Calculated properties

* Sr2Rh3AuBi4 (space group P-4m2, no. 115): r²SCAN+rVV10 avg. Bader charge (Sr) 1.43 e, avg. Bader charge (Rh) -0.76 e, avg. Bader charge (Au) -0.75 e, avg. Bader charge (Bi) 0.05 e
* K4Os2OCl10 (space group I4/mmm, no. 139): r²SCAN+rVV10 n(K 3p) per atom summed over filled states 6.0, normalized first moment of the occupied K 3p projected density of states about the VBM -12.81 eV, n(Os 5d) per atom summed over filled states 6.0, normalized first moment of the occupied Os 5d projected density of states about the VBM -2.96 eV, n(O 2p) per atom summed over filled states 4.6, normalized first moment of the occupied O 2p projected density of states about the VBM -6.90 eV